DFT results

r2SCAN+rVV10 gives PoSe$_3$(001) (P2/m, No. 10) an E$_{vac}$ − E$_{VBM}$ of 6.05 eV.
r²SCAN gives Li$_2$NiO$_3$(010) (C2/m, No. 12) (8.4 Å film) (remark: doubtful) an E$_{vac}$ − E$_{VBM}$ of 5.93 eV.
HSE06 gives a 2D sheet of ordered SnSe$_{0.5}$Te$_{0.5}$ (+2% biaxial strain in its plane) an E$_{vac}$ − E$_{VBM}$ of 4.76 eV.
r²SCAN predicts that NaGaH$_4$(001) (I4$_1$/a, No. 88) has an E$_{vac}$ − E$_{VBM}$ of 6.61 eV.
HSE06 gives MgSn$_2$O$_3$(100) (Pnma, No. 62) (outermost layer O, subsurface O and Sn, from the bulk band edges) an E$_{vac}$ − E$_{VBM}$ of 4.61 eV.
r²SCAN gives Ca$_2$Zr$_3$O$_8$(111) (C2/m, No. 12) an E$_{vac}$ − E$_{VBM}$ of 5.94 eV.
GGA-PBEsol gives Mg$_2$HgSe$_3$(010) (Cc, No. 9) (6.4 Å film) an E$_{vac}$ − E$_{VBM}$ of 5.94 eV.
optB86b-vdW predicts that Ba$_2$In$_2$O$_5$(001) (C2/m, No. 12) (17.8 Å film) has an E$_{vac}$ − E$_{VBM}$ of 4.93 eV.
HSE06 gives the (110) surface of CaGa2O4 (Pna21) (ending in half a plane of O over 2 O and Ga, from the bulk band edges) an E$_{vac}$ − E$_{VBM}$ of 7.78 eV.
r2SCAN+rVV10 gives a sheet of SrH2S2 (two layers, turned 180°, H over H) an E$_{vac}$ − E$_{VBM}$ of 5.53 eV.
GGA-PBEsol gives LaAgF$_4$(101) (P4/mmm, No. 123) (9.9 Å film) an E$_{vac}$ − E$_{VBM}$ of 5.97 eV.
r²SCAN gives the (112) surface of Ba2O(SO4) (I4/mcm) an E$_{vac}$ − E$_{VBM}$ of 3.65 eV.
r2SCAN+rVV10 predicts that the (001) surface of Cu2BeSnS4 (I-42m) has an E$_{vac}$ − E$_{VBM}$ of 4.87 eV.
r2SCAN+rVV10 predicts that the (110) surface of defect chalcopyrite ZnGa2Te4 (I-4) (ending in half a plane of GaTe2 over Te, from the bulk band edges) has an E$_{vac}$ − E$_{VBM}$ of 5.66 eV.
revTPSS predicts that a 2D sheet of Ge$_2$Bi$_2$Se$_5$ has an E$_{vac}$ − E$_{VBM}$ of 5.57 eV.
TASK predicts that SrPdF$_6$(11$\bar{2}$0) (R$\bar{3}$m, No. 166) (3.6 Å film) has an E$_{vac}$ − E$_{VBM}$ of 8.41 eV.
r²SCAN predicts that Rb$_2$ZrF$_6$(0001) (P$\bar{3}$m1, No. 164) (outermost layer Rb, subsurface 3 F, from the bulk band edges) has an E$_{vac}$ − E$_{VBM}$ of 8.52 eV.
HSE06 predicts that the (110) surface of CuCoF4 (Cmmm) (ending in F over Cu, from the bulk band edges) has an E$_{vac}$ − E$_{VBM}$ of 8.06 eV.
HISS gives CoPSe(100) (P2$_1$/c, No. 14) (16.6 Å film) an E$_{vac}$ − E$_{VBM}$ of 5.53 eV.
HSE06 predicts that Ca$_2$MgMoO$_6$(001) (P2$_1$/c, No. 14) (outermost layer 2 O, subsurface MgMo, from the bulk band edges) has an E$_{vac}$ − E$_{VBM}$ of 7.63 eV.
r2SCAN+U gives the (20-1) surface of LiCeP4O12 (C2/c) (ending in O over O and P, from the bulk band edges) an E$_{vac}$ − E$_{VBM}$ of 6.79 eV.
r2SCAN+D3(BJ)-ATM predicts that MgZrO$_3$(0001) (R$\bar{3}$, No. 148) (9.4 Å film) has an E$_{vac}$ − E$_{VBM}$ of 5.82 eV.
r2SCAN+rVV10 predicts that ordered Mg$_{0.75}$Hg$_{0.25}$Se(210) (P$\bar{4}$3m, No. 215) (outermost layer a half-occupied layer of Mg, subsurface Se, Mg (out of MgHg) and Se, from the bulk band edges) has an E$_{vac}$ − E$_{VBM}$ of 6.70 eV.
r2SCAN+rVV10 predicts that TlTmTe$_2$(0001) (R$\bar{3}$m, No. 166) (remark: 4f levels left out) has an E$_{vac}$ − E$_{VBM}$ of 3.79 eV.
HSE06 predicts that Ag$_2$InBS$_4$(110) (I$\bar{4}$, No. 82) (outermost layer S, subsurface AgIn, from the bulk band edges) has an E$_{vac}$ − E$_{VBM}$ of 6.24 eV.
r²SCAN gives the (11-20) surface of ZnHf(SO4)3 (R3c) (ending in 4 O over S and S, from the bulk band edges) an E$_{vac}$ − E$_{VBM}$ of 9.86 eV.
HSE06 predicts that Cu$_2$HgSiSe$_2$S$_2$(001) (C2, No. 5) (outermost layer a half-occupied layer of Hg, subsurface Se, from the bulk band edges) has an E$_{vac}$ − E$_{VBM}$ of 5.42 eV.
HSE06 gives the (010) surface of orthorhombic MgSiN2 (Pna21) (ending in N over MgSi, from the bulk band edges) an E$_{vac}$ − E$_{VBM}$ of 6.40 eV.
HSE06 gives the (101) surface of TaBO4 (I41/amd) (ending in BO over O, from the bulk band edges) an E$_{vac}$ − E$_{VBM}$ of 8.18 eV.
HSE06+D3 predicts that a sheet of Mo4S5Se2Te (Pm) (3 layers) (remark: doubtful) has an E$_{vac}$ − E$_{VBM}$ of 4.60 eV.
r²SCAN predicts that Ag$_3$Ga$_2$AlSe$_6$(103) (I$\bar{4}$, No. 82) (outermost layer 3 Ag, subsurface 3 Se, 3 Ag, 3 Se and 3 Ga, from the bulk band edges) has an E$_{vac}$ − E$_{VBM}$ of 5.55 eV.
HSE06 predicts that (H$_3$O)CdCl$_3$(001) (Pnma, No. 62) (outermost layer H$_2$Cl, subsurface O, from the bulk band edges) has an E$_{vac}$ − E$_{VBM}$ of 8.06 eV.